Simulation summary

[DFT-PBEsol] AgTeSe4 in P2/c: lattice parameter along the a axis = 4.882 Å, lattice constant b = 7.855 Å, cell parameter along the c axis = 8.788 Å, calculated density = 5.777 g/cm³, average nearest-neighbor distance = 2.535 Å, interaxial angle β in the conventional cell = 109.8 °
[hybrid DFT (HSE06)] MnAlZrO5 in Cmc21: max. atomic moment = 3.21 μB, J_s = 0.00 T, energy advantage of parallel spin alignment over the best alternative arrangement = -9 meV per magnetic atom
[DFT (r2SCAN)] Nb3CrAl2Si2 in P3m1: bulk elastic modulus = 136 GPa
[TASK] C8H6S2 in P21/c (remark: doubtful): CBM effective mass = 3.19 m0
[DFT (r2SCAN)] YHfIn6 in P4/mmm: D(E_F) with spin-orbit interaction = 0.31 per eV per atom
[r2SCAN+rVV10] C9H12O3 in P-1: effective mass of electrons at an angle of 4° to [1−10] = 1.9 m0, effective mass of electrons at an angle of 2° to [110] = 4.4 m0
[r2SCAN+rVV10] Tl3MnSe4 in I-43m: net magnetization = 0.2 μ_B/atom
[DFT-PBEsol] TiMnIrPt in Pmmm, on the lattice of TiMnCoPt: calculated energy gap = 0.0 eV